DFT results

r2SCAN meta-GGA gives La2Cu11Zn6 [R-3m] a unit-cell volume (hexagonal axes, Z = 3) of 845.3 Å³ and a volume per atom of 14.83 Å³.
r2SCAN meta-GGA predicts that BaTaO2N [P4/mmm] has a unit-cell volume (Z = 1) of 69.00 Å³.
GGA-PBE predicts that LT-TiTbGe has a unit-cell volume of 127.8 Å³ and a number of atoms in the cell of 6.
GGA-PBE predicts that Sn7C [#215] has a unit-cell volume of 246.3 Å³ and a number of atoms in the cell of 8.
r2SCAN meta-GGA gives ordered Mg0.4Cd0.6Se0.4Te0.6 [#119] a unit-cell volume (20 atoms) of 639.8 Å³.
r2SCAN+rVV10 predicts that Al12K3O4N10 [#111] has a unit-cell volume (29 atoms) of 445.1 Å³ and a volume per atom of 15.35 Å³.
r2SCAN+U predicts that dilithium molybdate [#122] has a unit-cell volume (Z = 4) of 348.6 Å³.
r2SCAN+U predicts that Co2Rb3O5 [#6] has a unit-cell volume (20 atoms) of 370.2 Å³.
r2SCAN meta-GGA predicts that lanthanum platinum borocarbide [#139] has a unit-cell volume of 162.0 Å³, a number of formula units Z of 2 and a volume per atom of 13.50 Å³.
SCAN+rVV10 predicts that PbSnSi2CGe3 [#8] has a unit-cell volume (Z = 2) of 347.2 Å³ and a volume per atom of 21.70 Å³.
r2SCAN meta-GGA gives SnTa5H4 [#115] a unit-cell volume of 120.0 Å³, a number of formula units Z of 1 and a volume per atom of 12.00 Å³.
r2SCAN+U gives ZrVO3(PO4) [R3] a unit-cell volume (hexagonal axes, Z = 3) of 524.4 Å³.